Calculated properties

With PBEsol, we obtain for CsTlAl2O4 [C2] a conventional cell volume of 527.7 Å³, a number of formula units Z of 4 and a volume per atom of 16.49 Å³. With r²SCAN+rVV10, we obtain for Sc2PuI6 [C2/m] a conventional cell volume (18 atoms) of 627.8 Å³. With HSE06, we obtain for ZrTi2N4 [Cmcm] a unit cell volume (28 atoms) of 286.7 Å³ and a volume per atom of 10.24 Å³. Calculations on scheelite-type SrMoO4 [I41/a] with RPBE yield a unit-cell volume of 384.0 Å³ and a number of formula units Z of 4. With PET-OMAD-S (machine-learned potential), we obtain for zinc blende SnGe a unit cell volume of 228.1 Å³ and a number of formula units Z of 4. Calculations on YSc2N3 [Cmcm] with MACE-MPA-0 (machine-learned potential) yield a cell volume (Z = 4) of 305.2 Å³ and a volume per atom of 12.72 Å³. Calculations on CdS [P42/mnm] with Stillinger-Weber (force field) yield a conventional cell volume (8 atoms) of 218.5 Å³ and a volume per atom of 27.31 Å³. With r2SCAN, we obtain for Cs2S2O8 [P2_1/c] a unit cell volume of 440.6 Å³, a number of formula units Z of 2 and a volume per atom of 18.36 Å³. With PBEsol, we obtain for CdZnS2 [Cm] a volume of the conventional unit cell (16 atoms) of 350.3 Å³ and a volume per atom of 21.90 Å³. With r2SCAN, we obtain for CaYGa3 [Cmcm] a unit cell volume of 465.2 Å³ and a number of formula units Z of 4. With PBEsol, we obtain for SnPbS2 [P4/mmm] a cell volume (Z = 1) of 98.72 Å³. Calculations on Ga2InN2As [P3m1] with SOGGA yield a volume of the conventional unit cell (6 atoms) of 96.49 Å³.